Simulation summary

BaAuAl2Ge (I4mm), (001) surface, sites: 1; RPA, on RPBE's structures; RPA adsorption energy of H -0.46 eV